According to rev-vdW-DF2, ScGe2InTe5 [P3m1] has a volume of the unit cell of 262.4 Å³, a number of formula units Z of 1 and a volume per atom of 29.15 Å³. According to PET-OMat-S+D3(BJ) (machine-learned potential), SnGe4Si [P3m1] has a cell volume of 146.4 Å³ and a number of atoms in the cell of 6. At the r2SCAN meta-GGA level, Sc2Tc3Si [P63/mmc] shows a volume of the conventional unit cell (Z = 2) of 195.8 Å³. According to r2SCAN meta-GGA, Rh7IrAl8 [R3m] has a unit cell volume (hexagonal axes, Z = 3) of 655.2 Å³ and a volume per atom of 13.65 Å³.